Simulation summary

## LiLaTe2 (space group Pnma)
DFT-PBE results
cell volume V (16 atoms): 557.8 Å³

## trigonal Pb6 Se5 Te1 (space group No. 164)
DFT-PBEsol results
unit cell volume (12 atoms): 350.5 Å³
volume per atom: 29.21 Å³

## Rb3FeO4 (space group I4/mmm)
DFT-r2SCAN results
unit cell volume: 315.0 Å³
number of formula units Z: 2
volume per atom: 19.69 Å³

## tetragonal Ba1 Ge3 Pt1 (space group No. 107)
DFT-r2SCAN results
volume of the unit cell (10 atoms): 216.6 Å³

## tetragonal ordered Ba0.5Sr0.5ZrO3 (space group No. 121)
DFT-HSE06 results
volume of the unit cell: 285.4 Å³
number of atoms in the cell: 20
volume per atom: 14.27 Å³

## tetragonal Au5 Ga3 (space group No. 123)
DFT-PBEsol results
cell volume: 134.7 Å³
number of atoms in the cell: 8
volume per atom: 16.83 Å³

## cubic Be26 La1 U1 (space group No. 209)
DFT-r2SCAN results
cell volume (Z = 4): 1098 Å³
volume per atom: 9.800 Å³

## monoclinic ordered NbW0.5Mo0.5C2 (space group No. 8)
BLYP results
cell volume (16 atoms): 183.8 Å³